Crystal & Symmetry & Case & Theory & Result \\
\hline
Co3AgSn3 & Cm & - & AM05 & DOS within ~0.2 eV of E$_F$ 1.011 states/eV per atom; spin polarization near the Fermi level -16.76 %; largest atomic spin magnetic moment 0.643 μB \\
SrZrSe$_3$ & Pnma, orthorhombic & - & r2SCAN & bulk elastic modulus 49 GPa \\
HgCd$_2$Te$_2$Se & Cmc2$_1$, orthorhombic & hole carriers & HSE06+SOC & Seebeck coefficient at 300 K and a carrier concentration of 1e+18 cm⁻³ 458 uV/K; Seebeck coefficient at 300 K and a carrier concentration of 1e+19 cm⁻³ 271 uV/K; Seebeck coefficient at 300 K and a carrier concentration of 1e+20 cm⁻³ 115 uV/K; Seebeck coefficient at 300 K and a carrier concentration of 1e+21 cm⁻³ 30 uV/K \\
La$_2$Ni$_4$Sb$_3$As & P$\bar{4}$m2, tetragonal & - & r2SCAN & average interband contribution to Im(ε) in the 800–2500 nm range 31 \\
YbGa$_2$ & P6$_3$/mmc, hexagonal & - & r2SCAN & Yb 5d PDOS at E$_F$ (states/eV/Yb atom) 0.20; Yb 4f PDOS at E$_F$ (states/eV/Yb atom) 0.48; Ga 4s PDOS at E$_F$ (states/eV/Ga atom) 0.007; Ga 4p PDOS at E$_F$ (states/eV/Ga atom) 0.078 \\
Ag2CrTi2S6 & C2/m & - & r2SCAN & electron occupation of the 4d subshell per silver atom 9.8; Ag 4d-band center vs. VBM (occupied states) -3.98 eV; electron occupation of the 3d subshell per chromium atom 4.7; Cr 3d-band center vs. VBM (occupied states) -2.78 eV; electron occupation of the 3d subshell per titanium atom 2.6; Ti 3d-band center vs. VBM (occupied states) -3.13 eV \\
LiCuBe$_6$Al & R3m, rhombohedral & - & r2SCAN & bulk elastic modulus 109 GPa \\
YCuPb & P6$_3$mc, hexagonal & (10$\bar{1}$0) slab, slab thickness = 7.9 Å & PBEsol & DOS within ~0.2 eV of E$_F$ 0.601 states/eV per atom \\
CaLaTi$_2$O$_6$ & Pc, monoclinic & - & r2SCAN+U & electron band mass 1.10 m_e \\
UTiI6 & C2/m & - & r2SCAN+U+rVV10 & E above hull 30 meV per atom; mass density 5.31 g/cm^3; DFT+SOC formation energy -1.050 eV/atom \\
Ba$_2$CaMnO$_6$ & C2/c, monoclinic & - & r2SCAN+U & μ_0M_s 0.41 T; spin polarization of the density of states at the Fermi level -100 % \\
Dy$_2$Mo$_3$Si$_4$ & P2$_1$/c, monoclinic & - & r2SCAN & CIELAB lightness L* 75; a* 0.00; CIELAB b* 1; C* 1 \\